r2SCAN meta-GGA gives MgLu3O (space group Pmmm) (at the lattice parameters of MgSc3O) a resistivity at 300 K of 30.2 μΩ cm.